Computed values

Compound & Symmetry & Functional & Remark & Result \\
\hline
Na2TaNbO6 & R3 & r2SCAN+D3(BJ) & - & conventional cell volume (hexagonal axes) 378.1 Å³; number of atoms in the cell 30; volume per atom 12.60 Å³ \\
C3O2S2F4 & P21/c & r2SCAN+rVV10 & - & conventional cell volume (44 atoms) 641.1 Å³ \\
PtAl3 & P21/m & EAM (force field) & doubtful: it relaxed to a cell whose proportions differ from the given one's by over 8% & conventional cell volume 124.3 Å³; number of atoms in the cell 8 \\
MgSnSeTe & P-6m2 & r2SCAN+rVV10 & - & conventional cell volume (Z = 2) 283.3 Å³ \\
YbAu2 & P6/mmm & OFR2 & - & conventional cell volume (Z = 1) 62.01 Å³ \\
MgPdSn4 & I4/mcm & DFT (r2SCAN) & - & conventional cell volume (24 atoms) 564.5 Å³ \\
PtNiGe2 & Pmc21 & DFT (LDA) & - & conventional cell volume (Z = 2) 114.1 Å³; volume per atom 14.27 Å³ \\
AsOF & Pnma & HSE06+D3(BJ) & - & conventional cell volume (12 atoms) 171.3 Å³ \\